First-principles data

LuCoAl (Amm2) by PBEsol+DMFT at 600 K with a fixed double counting => DMFT magnetic-ion character of the band-edge states (lesser of the two edge values, 0 if there is no gap or a broad band defines it) 0.00 %, electronic heat capacity coefficient by DMFT 13.26 mJ/(mol K²)
Sc3AlN2 (P63/mmc), element: Al by r²SCAN, harmonic => band-edge frequency ratio f_upper/f_lower of the first phononic bandgap calculated with r2SCAN (1 if no gap exists) 1.06, r2SCAN ZPE 60.1 meV atom⁻¹, vibrational entropy S_vib at 298 K (r2SCAN) 114.6 J/(mol K), aluminum phonon band centre ωav (r2SCAN) 182 cm⁻¹, mean force constant of Al (r2SCAN) 62 N/m, 1D u_rms(Al) at 0 K (r2SCAN) 0.0637 Å